Calculated properties

Ru2CoAl3 in P4/mmm, tetragonal; r2SCAN meta-GGA; electronic density of states near the Fermi level (within about 0.2 eV): 0.616 states/eV per atom